| Formula | Symmetry | Functional | Result |
|---|---|---|---|
| RbZn2BO3F2 | R32 | SCAN | unit cell volume (hexagonal axes, Z = 3) 427.0 Å³ |
| TlGaSi2O6 | P1 | DFT (r2SCAN) | volume of the unit cell (20 atoms) 308.8 Å³ |
| Hf4Mn2Ir4NiPtAl4 | I-42m | DFT (r2SCAN) | volume of the conventional unit cell (32 atoms) 480.3 Å³ |
| TiPtSi | Pnma | DFT (PBEsol) | volume of the unit cell 174.5 Å³; number of formula units Z 4; volume per atom 14.54 Å³ |
| La8Ga7Si9 | P-6m2 | r2SCAN+rVV10 | volume of the conventional unit cell (24 atoms) 531.6 Å³ |
| ilmenite NiTiO3 | - | DFT (PBE) | unit-cell volume (hexagonal axes) 306.6 Å³; number of atoms in the cell 30 |
| Al4P3As | I-42m | PET-OMat-S (machine-learned potential) | volume of the unit cell 344.0 Å³; number of formula units Z 2 |
| GeS | P63mc | DFT (LDA) | conventional cell volume (4 atoms) 93.21 Å³; volume per atom 23.30 Å³ |
| LaSb | F-43m | DFT (PBE) | unit cell volume 386.2 Å³; number of atoms in the cell 8 |
| YCBr | C2/m | r2SCAN+D4 | cell volume 261.0 Å³; number of formula units Z 4; volume per atom 21.75 Å³ |
| YMn2Si2 | I4/mmm | DFT (r2SCAN) | volume of the unit cell 158.0 Å³; number of formula units Z 2; volume per atom 15.80 Å³ |
| Sn | Cmce | DFT (r2SCAN) | conventional cell volume 600.5 Å³; number of atoms in the cell 16; volume per atom 37.53 Å³ |
| V2SiMoC4 | P3m1 | DFT (LDA) | cell volume V (Z = 1) 89.34 Å³; volume per atom 11.17 Å³ |
| CuS | Pmmn | PBE+D3(BJ) | cell volume 61.25 Å³; number of atoms in the cell 4; volume per atom 15.31 Å³ |
| Ru2IrNi | P2/m | LAK | volume of the unit cell (4 atoms) 54.36 Å³; volume per atom 13.59 Å³ |
| LiCdAlF6 | P-6c2 | r2SCAN+rVV10 | conventional cell volume 201.1 Å³; number of atoms in the cell 18; volume per atom 11.17 Å³ |
| Nb | - | PET-OMat-S (machine-learned potential) | unit cell volume 36.58 Å³; number of atoms in the cell 2 |
| Sc6InAl3 | P2_1/m | DFT (r2SCAN) | cell volume V 420.6 Å³; number of formula units Z 2; volume per atom 21.03 Å³ |
| Ni4In5Sn3 | P-43m | hybrid DFT (HSE06) | unit cell volume 233.5 Å³; number of atoms in the cell 12 |
| Ti2GeO6 | C222 | SevenNet-l3i5 (machine-learned potential) | conventional cell volume (Z = 2) 346.0 Å³ |
| hexagonal NbSi2 | - | r2SCAN+rVV10 | cell volume 130.4 Å³; number of atoms in the cell 9 |
| ScCoGa | P6_3/mmc | DFT (r2SCAN) | unit cell volume (Z = 2) 94.38 Å³ |
| MgPt2Al | P4/mmm | DFT (LDA) | volume of the unit cell (4 atoms) 57.28 Å³ |
| orthorhombic Y2Mo3O12 | Pbcn | DFT (r2SCAN) | volume of the conventional unit cell 1419 Å³; number of formula units Z 4 |
| Mn8Rh | I4/mmm | DFT (r2SCAN) | volume of the unit cell 258.1 Å³; number of atoms in the cell 18 |
| CaLiSn | I4/mmm | DFT (PBEsol) | unit cell volume 303.6 Å³; number of formula units Z 4 |
| monoclinic GaAlO3 | C2/m | DFT (PBEsol) | unit cell volume (Z = 4) 202.1 Å³ |
| Zr3GaC | Pm-3m | DFT (r2SCAN) | unit cell volume 91.00 Å³; number of formula units Z 1 |
| Ti2PdSi2 | Immm | hybrid DFT (HSE06) | unit-cell volume 147.9 Å³; number of formula units Z 2 |
| Fr2K2OI2 | I4/mmm | optPBE-vdW | cell volume V (Z = 2) 590.8 Å³ |
| SnIn2 | Fm-3m | DFT (PBEsol) | unit cell volume 359.8 Å³; number of formula units Z 4 |
| NiGe2 | Pnnm | SevenNet-0 (machine-learned potential) | conventional cell volume (Z = 2) 96.16 Å³ |